First-principles data

[r2SCAN meta-GGA] Sc6Mg2CO in Fm-3m: principal EFG component Vzz at the Sc site = -4.58 ×10²¹ V/m², asymmetry parameter of the electric field gradient at Sc = 0.00, Sc NQCC (absolute value) = 24.4 MHz, max. NQR freq. (Sc) = 5.22 MHz, principal EFG component Vzz at the Mg site = 0.00 ×10²¹ V/m², principal EFG component Vzz at the C site = 0.00 ×10²¹ V/m²
[r2SCAN+rVV10] Dy2 La1 Rb3 Te6 in C2/m: mean Bader atomic volume of rubidium = 29.8 Å^3, mean Bader atomic volume of lanthanum = 23.6 Å^3, mean Bader atomic volume of dysprosium = 18.2 Å^3, mean Bader atomic volume of tellurium = 50.8 Å^3